Simulation summary

## La$_2$MgPd$_3$As$_4$ in P$\bar{4}$m2
DFT (r2SCAN) results
energy of formation: -1.0 eV/atom

## TiAs$_2$O$_5$ in Pbcn, neutral oxygen monovacancy, in the oxygen-rich limit
hybrid DFT (HSE06) results
defect formation energy: 3.1 eV

## C$_{10}$H$_{18}$Cl$_2$CoN$_6$ in P$\bar{1}$
r²SCAN+rVV10 results
electrons per atom (filled shells, Co 3d): 7.3
band centre from the valence band top (filled shells, Co 3d): -2.10 eV
electrons per atom (filled shells, C 2p): 2.8
band centre from the valence band top (filled shells, C 2p): -5.49 eV
electrons per atom (filled shells, N 2p): 3.6
band centre from the valence band top (filled shells, N 2p): -5.89 eV

## RbNa2NiO2 in I4/mmm
r²SCAN shifted to the HSE06 gap results
refractive index at long wavelengths: 1.79
electronic permittivity: 3.21
refractive index at 589 nm: 1.84
birefringence at long wavelengths: 0.060
birefringence at 589 nm: 0.073
Abbe number: 18

## Pb$_3$CdTe$_4$ in R$\bar{3}$m
hybrid DFT (HSE06) results
calculated smallest direct gap: 1.195 eV
hole mass (harmonic mean over directions): 0.242 m_e

## alpha-quartz SiO$_2$, phosphorus–vacancy defect pair (P$_{\mathrm{Si}}$–V$_{\mathrm{O}}$)
PBE0 results
binding energy (positive if they attract) (P_Si(+1) + v_O(0) → P_Si–v_O(+1)): 0.53 eV
binding energy (positive if they attract) (P_Si(0) + v_O(0) → P_Si–v_O(0)): 1.41 eV

## Pt$_8$Si$_2$B in C2/m
DFT (r2SCAN) results
density: 16.23 g/cm³
energy above competing phases: 60 meV/atom
cohesive energy: 6.01 eV/atom
states at Fermi level: 0.33 per eV per atom

## TbBS$_3$ in Pna2$_1$, 300 K
DFT (r2SCAN) results
median free path (heat carriers): 37 nm
median speed (heat carriers): 2.6 km/s
median lifetime (heat carriers): 12 ps